Simulation summary

Crystal; Symmetry; System; Functional; Remark; CBM depth below vacuum [eV]
Sr3CoIrO6; R-3c; (11-20) surface, ending in 2 Sr over 2 O, from the bulk band edges; DFT (r2SCAN); -; 1.96
Sr3Al2O6 (tristrontium aluminate); #139; (101)-oriented surface, AlO-terminated, with O beneath, from the bulk band edges; hybrid DFT (HSE06); -; 1.42
Mg2Ta2O7; P-1; (001) surface, ending in half a plane of O over O and Mg, from the bulk band edges; hybrid DFT (HSE06); -; 3.09
BiNiO5As; #2; (12-1)-oriented surface, terminated by O (out of 3 O), with Ni, BiO, As, O, 2 O (out of 3 O) and 3 O beneath, from the bulk band edges; r²SCAN+U; -; 2.57
Cu2SiSe3; #36; (100)-oriented surface, 11.5-Å-thick slab; DFT-PBEsol; -; 3.81
Ga2HgSe2; #12; (010)-oriented surface, 7.5-Å-thick slab; DFT (LDA); -; 4.11
GeSi2; #141; (110)-oriented surface, 8.3 Å layer with hydrogen surface passivation; hybrid DFT (HSE06); -; 3.30
GaTb3O6; #36; (010)-oriented surface, terminated by 2 O, with O beneath, from the bulk band edges; DFT (r2SCAN); 4f levels left out; 2.72
BiInPd2Hf2; #122; (110)-oriented surface, BiInPd2Hf2-terminated, with BiInPd2Hf2 beneath, from the bulk band edges; hybrid DFT (HSE06); -; 3.93
In2Se5; #87; (101)-oriented surface, Se-terminated, with In, Se and Se beneath, from the bulk band edges; hybrid DFT (HSE06); -; 4.09
La2ScCrS6; P21/c; (001) surface, ending in half a plane of La2S2 over 2 S, ScCr, 2 S and La2S2, from the bulk band edges; DFT (r2SCAN); -; 3.55
CaP4O11; #14; (10-1)-oriented surface, terminated by half a layer of O, with half a layer of O and PO beneath, from the bulk band edges; DFT (r2SCAN); -; 2.67